TiPd5Au2 (P4/mmm) | r2SCAN | volume of the conventional unit cell (8 atoms) 123.9 Å³ | volume per atom 15.49 Å³